Calculations on the Ba-Zn-In compound Ba3ZnIn2 (Cmmm, orthorhombic) with r2SCAN meta-GGA yield a plasma frequency of 3.82 eV, an RMS Fermi velocity of 5.18 ×10⁵ m/s, a ρ_0λ product of 19.3 ×10⁻¹⁶ Ω m², a lowest plasma frequency ω_p of 3.54 eV, a Drude plasma energy (maximum over directions) of 4.16 eV and a resistivity scaling figure of merit ρλ for the best axis of 16.2 ×10⁻¹⁶ Ω m².

With r2SCAN meta-GGA, we obtain for La4Ir2Zn (Cm) a plasma frequency of 1.90 eV, an RMS Fermi velocity of 2.30 ×10⁵ m/s, a ρ_0λ product of 34.9 ×10⁻¹⁶ Ω m², a lowest plasma frequency ω_p of 1.53 eV, a Drude plasma energy (maximum over directions) of 2.17 eV and a resistivity scaling figure of merit ρλ for the best axis of 26.0 ×10⁻¹⁶ Ω m².

Calculations on the Mg-Rh compound Mg2Rh (Pnma, orthorhombic) with r2SCAN meta-GGA yield a plasma frequency of 4.52 eV, an RMS Fermi velocity of 5.79 ×10⁵ m/s, a ρ_0λ product of 14.5 ×10⁻¹⁶ Ω m², a lowest plasma frequency ω_p of 4.11 eV, a Drude plasma energy (maximum over directions) of 4.86 eV and a resistivity scaling figure of merit ρλ for the best axis of 12.3 ×10⁻¹⁶ Ω m².

With r2SCAN meta-GGA, we obtain for the Sr-Mg-Ni-Sn compound Sr2MgNi3Sn4 (P-4m2, tetragonal) a plasma frequency of 4.28 eV, an RMS Fermi velocity of 5.58 ×10⁵ m/s, a ρ_0λ product of 15.4 ×10⁻¹⁶ Ω m², a lowest plasma frequency ω_p of 3.29 eV, a Drude plasma energy (maximum over directions) of 4.70 eV and a resistivity scaling figure of merit ρλ for the best axis of 12.9 ×10⁻¹⁶ Ω m².

With r2SCAN meta-GGA, we obtain for the Ba-Rh-Pt-In compound Ba2RhPtIn4 (Amm2, orthorhombic) a plasma frequency of 3.64 eV, an RMS Fermi velocity of 5.46 ×10⁵ m/s, a ρ_0λ product of 21.4 ×10⁻¹⁶ Ω m², a lowest plasma frequency ω_p of 3.37 eV, a Drude plasma energy (maximum over directions) of 3.78 eV and a resistivity scaling figure of merit ρλ for the best axis of 20.0 ×10⁻¹⁶ Ω m².

Calculations on the Ca-Ag-Zn-Al compound Ca2AgZn3Al4 (P-4m2, tetragonal) with r2SCAN meta-GGA yield a plasma frequency of 5.87 eV, an RMS Fermi velocity of 8.42 ×10⁵ m/s, a ρ_0λ product of 12.4 ×10⁻¹⁶ Ω m², a lowest plasma frequency ω_p of 5.42 eV, a Drude plasma energy (maximum over directions) of 6.09 eV and a resistivity scaling figure of merit ρλ for the best axis of 11.3 ×10⁻¹⁶ Ω m².

With r2SCAN meta-GGA, we obtain for the La-Ir-Ga compound La6IrGa2 (Amm2, orthorhombic) a plasma frequency of 2.15 eV, an RMS Fermi velocity of 2.63 ×10⁵ m/s, a ρ_0λ product of 30.3 ×10⁻¹⁶ Ω m², a lowest plasma frequency ω_p of 1.89 eV, a Drude plasma energy (maximum over directions) of 2.32 eV and a resistivity scaling figure of merit ρλ for the best axis of 26.9 ×10⁻¹⁶ Ω m².

With r2SCAN meta-GGA, we obtain for the Zr-Be compound ZrBe13 (Fm-3c, cubic) a plasma frequency of 4.30 eV, an RMS Fermi velocity of 5.93 ×10⁵ m/s and a ρ_0λ product of 17.2 ×10⁻¹⁶ Ω m².

With r2SCAN meta-GGA, we obtain for C15b AuBe5 a plasma frequency of 5.80 eV, an RMS Fermi velocity of 8.92 ×10⁵ m/s and a ρ_0λ product of 13.3 ×10⁻¹⁶ Ω m².

With r2SCAN meta-GGA, we obtain for LaNOV (P4/nmm, tetragonal) a plasma frequency of 3.27 eV, an RMS Fermi velocity of 4.10 ×10⁵ m/s, a ρ_0λ product of 20.0 ×10⁻¹⁶ Ω m², a lowest plasma frequency ω_p of 0.88 eV, a Drude plasma energy (maximum over directions) of 3.96 eV and a resistivity scaling figure of merit ρλ for the best axis of 13.8 ×10⁻¹⁶ Ω m².

Calculations on YCr2SiC (Cmcm) with r2SCAN meta-GGA yield a plasma frequency of 2.08 eV, an RMS Fermi velocity of 2.47 ×10⁵ m/s, a ρ_0λ product of 29.8 ×10⁻¹⁶ Ω m², a lowest plasma frequency ω_p of 2.01 eV, a Drude plasma energy (maximum over directions) of 2.13 eV and a resistivity scaling figure of merit ρλ for the best axis of 27.3 ×10⁻¹⁶ Ω m².

Calculations on the Ba-Ni-In compound BaNiIn (P21/m, monoclinic) with r²SCAN+rVV10 yield a plasma frequency of 2.88 eV, an RMS Fermi velocity of 3.77 ×10⁵ m/s, a ρ_0λ product of 24.0 ×10⁻¹⁶ Ω m², a lowest plasma frequency ω_p of 1.89 eV, a Drude plasma energy (maximum over directions) of 3.42 eV and a resistivity scaling figure of merit ρλ for the best axis of 15.8 ×10⁻¹⁶ Ω m².

With r2SCAN meta-GGA, we obtain for Mn2Ni3P (manganese nickel phosphide) (R-3m, rhombohedral) a plasma frequency of 3.30 eV, an RMS Fermi velocity of 2.89 ×10⁵ m/s, a ρ_0λ product of 14.8 ×10⁻¹⁶ Ω m², a lowest plasma frequency ω_p of 2.74 eV, a Drude plasma energy (maximum over directions) of 4.19 eV and a resistivity scaling figure of merit ρλ for the best axis of 10.3 ×10⁻¹⁶ Ω m².

With r2SCAN meta-GGA, we obtain for Zr2B (zirconium boride) (C2/m, monoclinic) a plasma frequency of 2.31 eV, an RMS Fermi velocity of 3.00 ×10⁵ m/s, a ρ_0λ product of 29.3 ×10⁻¹⁶ Ω m², a lowest plasma frequency ω_p of 1.73 eV, a Drude plasma energy (maximum over directions) of 2.63 eV and a resistivity scaling figure of merit ρλ for the best axis of 23.1 ×10⁻¹⁶ Ω m².

With r²SCAN+rVV10, we obtain for NbMoTe4 (niobium molybdenum telluride) (C2/m, monoclinic) a plasma frequency of 2.18 eV, an RMS Fermi velocity of 3.51 ×10⁵ m/s, a ρ_0λ product of 39.6 ×10⁻¹⁶ Ω m², a lowest plasma frequency ω_p of 0.71 eV, a Drude plasma energy (maximum over directions) of 3.03 eV and a resistivity scaling figure of merit ρλ for the best axis of 23.6 ×10⁻¹⁶ Ω m².

With r2SCAN meta-GGA, we obtain for Pd2Au6Al (C2/m) a plasma frequency of 6.59 eV, an RMS Fermi velocity of 9.54 ×10⁵ m/s, a ρ_0λ product of 11.3 ×10⁻¹⁶ Ω m², a lowest plasma frequency ω_p of 6.43 eV, a Drude plasma energy (maximum over directions) of 6.81 eV and a resistivity scaling figure of merit ρλ for the best axis of 10.5 ×10⁻¹⁶ Ω m².

Calculations on the Zr-Ir-Ga compound Zr2IrGa (P21/m, monoclinic) with r2SCAN meta-GGA yield a plasma frequency of 2.67 eV, an RMS Fermi velocity of 3.17 ×10⁵ m/s, a ρ_0λ product of 23.7 ×10⁻¹⁶ Ω m², a lowest plasma frequency ω_p of 2.10 eV, a Drude plasma energy (maximum over directions) of 3.15 eV and a resistivity scaling figure of merit ρλ for the best axis of 18.6 ×10⁻¹⁶ Ω m².

Calculations on Li3Ni(PO4)2 (C2/m) with r²SCAN+U yield a plasma frequency of 1.37 eV, an RMS Fermi velocity of 1.95 ×10⁵ m/s, a ρ_0λ product of 53.4 ×10⁻¹⁶ Ω m², a lowest plasma frequency ω_p of 0.60 eV, a Drude plasma energy (maximum over directions) of 1.74 eV and a resistivity scaling figure of merit ρλ for the best axis of 34.2 ×10⁻¹⁶ Ω m².

With r2SCAN meta-GGA, we obtain for the Ti-Zn-Al compound Ti4Zn5Al2 (P2/m, monoclinic) a plasma frequency of 2.33 eV, an RMS Fermi velocity of 2.63 ×10⁵ m/s, a ρ_0λ product of 27.6 ×10⁻¹⁶ Ω m², a lowest plasma frequency ω_p of 1.68 eV, a Drude plasma energy (maximum over directions) of 3.07 eV and a resistivity scaling figure of merit ρλ for the best axis of 17.6 ×10⁻¹⁶ Ω m².

Calculations on Sc4Co3Ni (P4/mmm) with r2SCAN meta-GGA yield a plasma frequency of 4.55 eV, an RMS Fermi velocity of 5.92 ×10⁵ m/s, a ρ_0λ product of 14.7 ×10⁻¹⁶ Ω m², a lowest plasma frequency ω_p of 4.51 eV, a Drude plasma energy (maximum over directions) of 4.57 eV and a resistivity scaling figure of merit ρλ for the best axis of 14.6 ×10⁻¹⁶ Ω m².

With r2SCAN meta-GGA, we obtain for the Ba-La-Ag-Al compound BaLaAg5Al5 (Pmmm, orthorhombic) a plasma frequency of 4.59 eV, an RMS Fermi velocity of 6.89 ×10⁵ m/s, a ρ_0λ product of 16.9 ×10⁻¹⁶ Ω m², a lowest plasma frequency ω_p of 4.35 eV, a Drude plasma energy (maximum over directions) of 4.73 eV and a resistivity scaling figure of merit ρλ for the best axis of 15.9 ×10⁻¹⁶ Ω m².

Calculations on Li2PaPuSe4 (lithium protactinium plutonium selenide) (P2/m, monoclinic) with r2SCAN meta-GGA yield a plasma frequency of 0.95 eV, an RMS Fermi velocity of 1.56 ×10⁵ m/s, a ρ_0λ product of 90.3 ×10⁻¹⁶ Ω m², a lowest plasma frequency ω_p of 0.58 eV, a Drude plasma energy (maximum over directions) of 1.27 eV and a resistivity scaling figure of merit ρλ for the best axis of 48.0 ×10⁻¹⁶ Ω m².

With r2SCAN meta-GGA, we obtain for the Nb-Mo-Ga compound Nb2Mo8Ga (C2/m, monoclinic) a plasma frequency of 3.63 eV, an RMS Fermi velocity of 3.55 ×10⁵ m/s, a ρ_0λ product of 14.6 ×10⁻¹⁶ Ω m², a lowest plasma frequency ω_p of 3.06 eV, a Drude plasma energy (maximum over directions) of 4.35 eV and a resistivity scaling figure of merit ρλ for the best axis of 11.3 ×10⁻¹⁶ Ω m².

Calculations on Cu12Al3Si (copper aluminum silicide) (P4/mmm, tetragonal) with r2SCAN meta-GGA yield a plasma frequency of 7.70 eV, an RMS Fermi velocity of 10.0 ×10⁵ m/s, a ρ_0λ product of 8.53 ×10⁻¹⁶ Ω m², a lowest plasma frequency ω_p of 7.39 eV, a Drude plasma energy (maximum over directions) of 7.85 eV and a resistivity scaling figure of merit ρλ for the best axis of 8.13 ×10⁻¹⁶ Ω m².